Calculated properties

* hexagonal InO3Y (P6_3cm): r2SCAN largest shear thickness coupling k2 0.0 %, largest clamped film e31f 0.04 C/m², largest harvesting figure 0 GPa
* monoclinic NiP2 (C2/c): r2SCAN rms displacement along one axis at 0 K (Ni) 0.040 Å, rms displacement along one axis at 0 K (P) 0.044 Å
* Ti4AlC2Se (P-6m2): r2SCAN volume 13.7 Å³ per atom
* tetragonal AlAsGa4N4 (I-4m2): LDA volume 12.8 Å³ per atom
* tetragonal Co3Ni12Pt (P4/mmm): r2SCAN site moments (Pt) 0.31 μB
* tetragonal CuHf4Zr (P4/mmm): r2SCAN states at Fermi level with spin-orbit coupling 0.94 per eV per atom, cohesive energy with spin-orbit coupling 5.63 eV/atom
* SrTiO3/Bi0.5Y0.5GaO3 heterojunction, strained to Bi0.5Y0.5GaO3 (001): a dielectric-dependent hybrid + SOC hole barrier from the first layer into the second -0.780 eV, theoretical first layer's gap 3.585 eV, theoretical second layer's gap 4.293 eV
* SiO2 (100) (I-42d)/LiTa3O8 (110) (C2/c): r2SCAN+rVV10 shortest distance across 1.66 Å
* monoclinic Am2MgO6V (C2/m): r2SCAN+U formation energy -3.04 eV per atom
* MnPd (110) (P4/mmm)/Cu (110) (Fm-3m), coincidence cell 2: r2SCAN+rVV10 work of separation 3.00 J/m², shortest distance across 2.38 Å, contact potential -0.386 eV
* tetragonal GeNSc3 (P4/mbm): r2SCAN mean phonon frequency (Sc) 217 cm-1, mean phonon frequency (Ge) 140 cm-1, mean phonon frequency (N) 456 cm-1
* rhombohedral Cl6GeK2Zn (R3), +1.5% equibiaxial strain in (10-10): B3LYP lowest optical phonon at the zone centre (negative if imaginary) 36.06 cm⁻¹
* monoclinic I5Rb2Tl3 (C2/m): r2SCAN+rVV10 theoretical band gap 2.66 eV
* orthorhombic Al9Ca2Pd3 (Cmcm): r2SCAN reflectance (450 nm) 59 %, reflectance (550 nm) 59 %, reflectance (633 nm) 58 %, reflectance (650 nm) 58 %
* dolomite C2CaMgO6 (R-3): r2SCAN+rVV10 theoretical band gap 5.86 eV
* orthorhombic AlGaPSb (Pmm2), (010) biaxial strain, ε_∥ = +3%, ε_⊥ = 0: r2SCAN theoretical band gap 0.22 eV